Al_Ta in monoclinic AlTaO₄ (No. 12) (at the chemical potential limit most favorable to the defect) was studied in r²SCAN with HSE06 band edges, where its defect formation energy at the valence band maximum (q = +2) equals 1.93 eV, its defect formation energy at the valence band maximum (q = +1) equals 1.99 eV, its defect formation energy at the valence band maximum (q = 0) equals 3.97 eV, its defect formation energy at the valence band maximum (q = -1) equals 5.03 eV and its defect formation energy at the valence band maximum (q = -2) equals 7.70 eV. P-type conduction in chalcopyrite ZnSnN₂ (No. 122) was studied in HSE06 with spin–orbit coupling, where its highest power factor normalised by the relaxation time at 300 K equals 20 ×10¹⁰ W/(m K² s), its highest power factor normalised by the relaxation time at 600 K equals 55 ×10¹⁰ W/(m K² s) and its highest power factor normalised by the relaxation time at 900 K equals 92 ×10¹⁰ W/(m K² s). Within r²SCAN, rhombohedral W₂MnFe₃ (No. 166) is found to have a N(EF) with SOC of 0.77 per eV per atom and a cohesive energy with SOC of 5.22 eV per atom. Within r²SCAN, trigonal Ti₁₀CuSn₇ (No. 162) is found to have a Vzz(Cu) of -0.81 ×10²¹ V/m², an EFG asymmetry parameter η at the Cu site of 0.00, a magnitude of the Cu quadrupole coupling constant of 4.33 MHz and a highest nuclear quadrupole resonance frequency of copper of 2.16 MHz. the cubic Pt(110)/rhombohedral NiS(022̄1) interface was studied in r²SCAN+rVV10, where its work of separation equals 2.72 J m-2, its shortest nearest-neighbor distance across the interface equals 2.25 Å and its contact potential difference Φ(Pt) − Φ(NiS) equals 0.131 eV. Within r²SCAN, AgAsO2F2 (Cmmm) is found to have a net magnetic moment μ of 0.00 μ_B/atom. Within r²SCAN+rVV10, amorphous Si66B34 oxynitride with 59% N (remark: a learned potential made the glass) is found to have an optical dielectric constant of 3.14 and a static dielectric constant of 5.75. Within PET-OMat-S (machine-learned potential), tetragonal ordered Li₀.₅Na₀.₅AlS₂ (No. 82) is found to have an E_f of -1.24 eV per atom.